Computed values

Calculations on TiW3Al2C2 (P3m1) with DFT-PBEsol yield a cell volume V of 104.7 Å³ and a number of atoms in the cell of 8.

Calculations on Ag4MoO4 (F-43m) with DFT (r2SCAN) yield a cell volume V of 704.2 Å³ and a number of atoms in the cell of 36.

Calculations on NiP2 (R-3) with DFT (r2SCAN) yield a cell volume V (hexagonal axes, Z = 9) of 433.6 Å³.

With DFT-PBE, we obtain for InTe (Fm-3m) a cell volume V of 245.8 Å³ and a number of formula units Z of 4.

Calculations on cubic perovskite CaTiO3 with DFT-PBE yield a cell volume V (5 atoms) of 58.58 Å³ and a volume per atom of 11.72 Å³.

Calculations on KI2Br6 (C2/c) with r²SCAN+rVV10 yield a cell volume V (Z = 4) of 1323 Å³.

With DFT-PBEsol, we obtain for Ti2Nb3VN6 (P3m1) a cell volume V of 117.1 Å³, a number of formula units Z of 1 and a volume per atom of 9.760 Å³.

With DFT (r2SCAN), we obtain for SrAg3GaSe4 (P1) a cell volume V (36 atoms) of 911.9 Å³.

With DFT-PBEsol, we obtain for Li6Au (Cmcm) a cell volume V of 507.6 Å³, a number of atoms in the cell of 28 and a volume per atom of 18.13 Å³.

With DFT (r2SCAN), we obtain for LiAl(SO4)2 (C2/m) a cell volume V of 258.5 Å³ and a number of atoms in the cell of 24.

With PET-OMat-S (machine-learned potential), we obtain for InGaN2 (R3m) a cell volume V (hexagonal axes) of 166.9 Å³ and a number of formula units Z of 3.

With GFN1-xTB (tight binding), we obtain for diamond cubic Si (Fd-3m) a cell volume V (8 atoms) of 175.9 Å³ and a volume per atom of 21.98 Å³.

With PBE+D3(BJ), we obtain for Ga2B2N3Sb (Pmm2) a cell volume V of 97.87 Å³ and a number of atoms in the cell of 8.

With DFT (r2SCAN), we obtain for InBS3 (R-3c) a cell volume V (hexagonal axes) of 591.3 Å³ and a number of atoms in the cell of 30.

With GFN1-xTB (tight binding), we obtain for AlGa3SbP3 (R3m) a cell volume V (hexagonal axes) of 561.4 Å³ and a number of atoms in the cell of 24.

With optB88-vdW, we obtain for BaCaZnCd (F-43m) a cell volume V of 502.8 Å³ and a number of formula units Z of 4.

Calculations on Ti3Sn (Cmcm) with PET-OMAD-S (machine-learned potential) yield a cell volume V of 277.5 Å³ and a number of formula units Z of 4.

Calculations on Na5Mg3Ti2S10 (C2/m) with DFT-PBEsol yield a cell volume V (Z = 2) of 751.6 Å³.

With DFT (LDA), we obtain for AgGaSiSe4 (I-4) a cell volume V (14 atoms) of 320.9 Å³.

With vdW-DF-cx, we obtain for SnPbS2 (P4mm) a cell volume V (Z = 1) of 100.4 Å³.

With DFT-PBEsol, we obtain for chalcopyrite AgGaS2 a cell volume V of 334.8 Å³ and a number of atoms in the cell of 16.

With DFT-PBEsol, we obtain for Sn4GaS8 (F-43m) a cell volume V (52 atoms) of 1203 Å³.

With MACE-MPA-0 (machine-learned potential), we obtain for BaGaAl (P4/nmm) a cell volume V of 171.6 Å³ and a number of atoms in the cell of 6.

Calculations on honeycomb Li2IrO3 with r²SCAN+rVV10 yield a cell volume V of 211.9 Å³, a number of formula units Z of 4 and a volume per atom of 8.827 Å³.

Calculations on Sc3Mg7N2 (R-3m) with DFT (r2SCAN) yield a cell volume V (hexagonal axes) of 687.2 Å³ and a number of atoms in the cell of 36.

With r²SCAN+rVV10, we obtain for Li4Ca3Si2N6 (C2/m) a cell volume V of 332.1 Å³ and a number of atoms in the cell of 30.

With optB88-vdW, we obtain for ZrPt3B (Pm-3m) a cell volume V of 78.90 Å³ and a number of atoms in the cell of 5.

Calculations on ThGa (Pnma) with PET-MAD-S 1.6 (machine-learned potential) yield a cell volume V (16 atoms) of 397.0 Å³.

Calculations on BaEr2CoO5 (Immm) with r²SCAN+U yield a cell volume V of 243.0 Å³, a number of atoms in the cell of 18 and a volume per atom of 13.50 Å³.

With DFT (r2SCAN), we obtain for BiSb3O6 (P-1) a cell volume V (Z = 2) of 346.8 Å³.

With DFT-PBEsol, we obtain for TlCuHfSe3 (Cmcm) a cell volume V of 542.8 Å³ and a number of atoms in the cell of 24.

Calculations on Ba2ZrRuO6 (P4/mmm) with DFT-PBEsol (remark: not the ground state) yield a cell volume V (10 atoms) of 137.2 Å³.